Computed values

Sr2LaAl2Sb4 (C2/m, No. 12) by r2SCAN+rVV10 → reflectivity at 450 nm 43 %, reflectivity at 550 nm 37 %, reflectivity at 633 nm 39 %, reflectivity at 650 nm 39 %
Ba2Pd4GeBi3 (P-4m2, No. 115) by r2SCAN+rVV10 → reflectivity at 450 nm 30 %, reflectivity at 550 nm 45 %, reflectivity at 633 nm 59 %, reflectivity at 650 nm 60 %
Sc2TaN3 (Pnma, No. 62) by DFT-r2SCAN → reflectivity at 450 nm 15 %, reflectivity at 550 nm 76 %, reflectivity at 633 nm 84 %, reflectivity at 650 nm 85 %
Sr2Au4Sn3Ge (P-4m2) by DFT-r2SCAN → reflectivity at 450 nm 45 %, reflectivity at 550 nm 55 %, reflectivity at 633 nm 59 %, reflectivity at 650 nm 60 %
Hf2TiNiRh2Al3 (Amm2) by DFT-r2SCAN → reflectivity at 450 nm 52 %, reflectivity at 550 nm 55 %, reflectivity at 633 nm 53 %, reflectivity at 650 nm 53 %
Zr2V3Si4 (P21/c, No. 14) by DFT-r2SCAN → reflectivity at 450 nm 45 %, reflectivity at 550 nm 47 %, reflectivity at 633 nm 51 %, reflectivity at 650 nm 51 %
ordered Hf0.75Zr0.25Co (R-3m, No. 166) by DFT-r2SCAN → reflectivity at 450 nm 49 %, reflectivity at 550 nm 43 %, reflectivity at 633 nm 43 %, reflectivity at 650 nm 43 %
Sc2Ge (P4/nmm) by DFT-r2SCAN → reflectivity at 450 nm 51 %, reflectivity at 550 nm 52 %, reflectivity at 633 nm 51 %, reflectivity at 650 nm 50 %
Ca5Zn4Sn (P4/mmm, No. 123) by DFT-r2SCAN → reflectivity at 450 nm 53 %, reflectivity at 550 nm 56 %, reflectivity at 633 nm 58 %, reflectivity at 650 nm 59 %
LaAu4Zn9 (I4/mcm, No. 140) by DFT-r2SCAN → reflectivity at 450 nm 55 %, reflectivity at 550 nm 63 %, reflectivity at 633 nm 67 %, reflectivity at 650 nm 67 %
CaPdGa4 (Pmma, No. 51) by DFT-r2SCAN → reflectivity at 450 nm 68 %, reflectivity at 550 nm 68 %, reflectivity at 633 nm 67 %, reflectivity at 650 nm 67 %
VMnIrZn (F-43m) by DFT-r2SCAN → reflectivity at 450 nm 50 %, reflectivity at 550 nm 51 %, reflectivity at 633 nm 46 %, reflectivity at 650 nm 46 %
Ti8CO3 (C2/m, No. 12) by DFT-r2SCAN → reflectivity at 450 nm 45 %, reflectivity at 550 nm 49 %, reflectivity at 633 nm 51 %, reflectivity at 650 nm 52 %
La4Zn2Ga (R-3m, No. 166) by DFT-r2SCAN → reflectivity at 450 nm 63 %, reflectivity at 550 nm 57 %, reflectivity at 633 nm 60 %, reflectivity at 650 nm 61 %
Ca2MgPd (P4/mmm, No. 123) by DFT-r2SCAN → reflectivity at 450 nm 53 %, reflectivity at 550 nm 63 %, reflectivity at 633 nm 74 %, reflectivity at 650 nm 75 %
Zr2TiNi4P4 (Pm, No. 6) by DFT-r2SCAN → reflectivity at 450 nm 45 %, reflectivity at 550 nm 51 %, reflectivity at 633 nm 50 %, reflectivity at 650 nm 51 %
Ca5Ga2Ge5 (C2/m) by DFT-r2SCAN → reflectivity at 450 nm 49 %, reflectivity at 550 nm 52 %, reflectivity at 633 nm 53 %, reflectivity at 650 nm 52 %
SrCaPdAu (Amm2, No. 38) by DFT-r2SCAN → reflectivity at 450 nm 49 %, reflectivity at 550 nm 54 %, reflectivity at 633 nm 59 %, reflectivity at 650 nm 58 %
Heusler Co2TiSi by DFT-r2SCAN → reflectivity at 450 nm 55 %, reflectivity at 550 nm 47 %, reflectivity at 633 nm 43 %, reflectivity at 650 nm 42 %
HfOsAs (P-62m) by DFT-r2SCAN → reflectivity at 450 nm 52 %, reflectivity at 550 nm 49 %, reflectivity at 633 nm 48 %, reflectivity at 650 nm 48 %
Zr3NbO (Pm-3m) by DFT-r2SCAN → reflectivity at 450 nm 58 %, reflectivity at 550 nm 58 %, reflectivity at 633 nm 60 %, reflectivity at 650 nm 60 %
TiNiRhIn (F-43m, No. 216) by DFT-r2SCAN → reflectivity at 450 nm 53 %, reflectivity at 550 nm 44 %, reflectivity at 633 nm 50 %, reflectivity at 650 nm 51 %
MgAl2 (Fd-3m) by DFT-r2SCAN → reflectivity at 450 nm 86 %, reflectivity at 550 nm 86 %, reflectivity at 633 nm 84 %, reflectivity at 650 nm 84 %
YCu2Al9 (I41/amd, No. 141) by DFT-r2SCAN → reflectivity at 450 nm 74 %, reflectivity at 550 nm 77 %, reflectivity at 633 nm 78 %, reflectivity at 650 nm 78 %